1. Ta6CN [P-31c]: DFT (r2SCAN) unit cell volume 238.6 Å³, number of atoms in the cell 16
2. Zr3Zn2Al3 [Cmcm]: DFT (r2SCAN) unit cell volume (32 atoms) 578.6 Å³